DFT results

hafnium titanium carbide Hf₂TiC₃ (P-3m1)
functional: DFT (r2SCAN)
quadrupole coupling size (Ti): 2.60 MHz
highest NQR line (Ti): 0.556 MHz

SrSnP₂O₈ (C2/m)
functional: DFT (r2SCAN)
remark: without LO-TO splitting
top optical phonon: 1203 cm-1

titanium manganese telluride Ti₆MnTe₂ (P-62m)
functional: DFT (r2SCAN)
sizes of spin moments (with spin-orbit coupling, Mn): 2.32 μB
net spin moment (with spin-orbit coupling): 3.07 μB per formula unit

thallium bismuth neptunium oxide Tl₃BiNp₂O₉ (P-3m1)
functional: r²SCAN shifted to the HSE06 gap
calculated onset above band gap: 0.18 eV
onset of direct absorption at 10 per μm: 2.97 eV
direct absorption at 589 nm: 0.00 per μm
efficiency of an ideal solar cell 0.5 μm thick by direct absorption: 7.3 %